Computed values

In<sub>2</sub>AsSe (space group P4/mmm) by r2SCAN → cell volume 94.92 Å³, number of formula units Z 1
Zr4CN3 (space group Cmmm) by PET-OMAD-S (machine-learned potential) → unit cell volume 192.3 Å³, number of atoms in the cell 16